{"compound": "NiRhF6", "space_group": "#225", "method": "r2SCAN+U", "average Bader charge of Ni [e]": 1.62, "average Bader charge of Rh [e]": 2.10, "average Bader charge of F [e]": -0.62}